Calculations on BeZnSi2As4 [I-4] with r²SCAN yield a mean onsite force constant of the beryllium atoms of 116 N/m, a mean onsite force constant of the zinc atoms of 123 N/m, a mean onsite force constant of the silicon atoms of 217 N/m and a mean onsite force constant of the arsenic atoms of 190 N/m.
With r²SCAN, we obtain for Mg$_5$CaAs$_4$ [P$\bar{3}$m1] a mean onsite force constant of the calcium atoms of 66 N/m, a mean onsite force constant of the magnesium atoms of 82 N/m and a mean onsite force constant of the arsenic atoms of 110 N/m.
With r²SCAN, we obtain for Mn$_2$GeSe$_4$ [Pnma] a mean onsite force constant of the manganese atoms of 61 N/m, a mean onsite force constant of the germanium atoms of 208 N/m and a mean onsite force constant of the selenium atoms of 109 N/m.
Calculations on Ag2Mn2GeS6 [C2/m] with r²SCAN yield a mean onsite force constant of the silver atoms of 56 N/m, a mean onsite force constant of the manganese atoms of 139 N/m, a mean onsite force constant of the germanium atoms of 145 N/m and a mean onsite force constant of the sulfur atoms of 119 N/m.
Calculations on InAuSr [Pnma] with r²SCAN yield a mean onsite force constant of the strontium atoms of 59 N/m, a mean onsite force constant of the gold atoms of 58 N/m and a mean onsite force constant of the indium atoms of 74 N/m.
Calculations on Ga$_2$GeO$_5$ [Pnnm] with r²SCAN yield a mean onsite force constant of the gallium atoms of 301 N/m, a mean onsite force constant of the germanium atoms of 597 N/m and a mean onsite force constant of the oxygen atoms of 282 N/m.
With r2SCAN+U, we obtain for MgMnVP$_2$O$_8$F$_2$ [P$\bar{1}$] a mean onsite force constant of the magnesium atoms of 194 N/m, a mean onsite force constant of the manganese atoms of 189 N/m, a mean onsite force constant of the vanadium atoms of 402 N/m, a mean onsite force constant of the phosphorus atoms of 957 N/m, a mean onsite force constant of the oxygen atoms of 340 N/m and a mean onsite force constant of the fluorine atoms of 125 N/m.
With r2SCAN+rVV10, we obtain for MgCaSrSbAs [Cmc2$_1$] a mean onsite force constant of the strontium atoms of 63 N/m, a mean onsite force constant of the calcium atoms of 72 N/m, a mean onsite force constant of the magnesium atoms of 83 N/m, a mean onsite force constant of the antimony atoms of 92 N/m and a mean onsite force constant of the arsenic atoms of 93 N/m.
With r²SCAN, we obtain for RbCuO [I4/mmm] a mean onsite force constant of the rubidium atoms of 38 N/m, a mean onsite force constant of the copper atoms of 200 N/m and a mean onsite force constant of the oxygen atoms of 187 N/m.
Calculations on rock-salt SrO with r²SCAN yield a mean onsite force constant of the strontium atoms of 123 N/m and a mean onsite force constant of the oxygen atoms of 90 N/m.
Calculations on Al$_2$CaSi$_2$O$_8$ [P$\bar{3}$c1] with r²SCAN yield a mean onsite force constant of the calcium atoms of 104 N/m, a mean onsite force constant of the aluminum atoms of 472 N/m, a mean onsite force constant of the silicon atoms of 773 N/m and a mean onsite force constant of the oxygen atoms of 345 N/m.
With r²SCAN, we obtain for RbC$_3$O$_3$ [C2/m] a mean onsite force constant of the rubidium atoms of 32 N/m, a mean onsite force constant of the carbon atoms of 761 N/m and a mean onsite force constant of the oxygen atoms of 419 N/m.